First-principles data

crystal & space group & functional & atomic volume predicted by a machine-learning interatomic potential [Å³ per atom] & E$_{f}$ (MLIP) [eV atom⁻¹] & energy above competing phases from a machine-learned potential [meV/atom] \\
\hline
F$_{2}$HfO & Ima2 & the learned potential PET-MAD, at its own relaxed structure and not DFT's & 16.80 & -3.925 & 65 \\
Os$_{2}$V$_{3}$W$_{3}$ & Pma2 & the learned potential PET-OMATPES, at its own relaxed structure and not DFT's & 14.62 & -0.209 & 32 \\
BRhY & Imma & the learned potential PET-MAD, at its own relaxed structure and not DFT's & 15.63 & -0.559 & 254 \\